First-principles data

[r2SCAN] K3SrSi8 (P6/mmm): width of the clear window above the lowest plasmon = 0.51 eV, width of the hyperbolic range of photon energy = 0.72 eV, chroma C* = 38, lightness L* = 46, redness a* = 33, yellowness b* = -18